DFT results

Compound  Symmetry  Theory  First-step mass loss due to S release [%]
Th2SeS3  Pmc2_1  rev-vdW-DF2  1.5
KTaS2  P63/mmc  r²SCAN  7.5